orthorhombic SrMgRh (Pnma) / r2SCAN / bulk modulus 51 GPa
tetragonal Ag2CdSiO4 (I-4) / r²SCAN+rVV10 / bulk modulus 109 GPa
tetragonal Sr2AuAg (P4/mmm) / PBEsol / bulk modulus 39 GPa
tetragonal AgIn2AsS2 (I-4m2) / r²SCAN+rVV10 / bulk modulus 61 GPa
tetragonal NiPdGe (P4/nmm) / r2SCAN / bulk modulus 177 GPa
orthorhombic Nb2Ni3Se8 (Pbam) / r2SCAN / bulk modulus 32 GPa
orthorhombic CaCrO3 (Pnma) / PBEsol / bulk modulus 200 GPa [lab value: bulk modulus 189 GPa (perovskite, 298 K, high-pressure x-ray diffraction)]
rhombohedral TcMn3Si4 (R3) / r2SCAN / bulk modulus 170 GPa